[r2SCAN] Ra2Ca(BO3)2 (C2/m): hole effective mass along the b axis = 1.6 m0, hole effective mass at 9° from the normal to the bc plane = 3.5 m0, valence-band hole effective mass at an angle of 9° to c = 45 m0
[r2SCAN] TaVW(111) surface (P4/nmm, no. 129): work function = 4.34 eV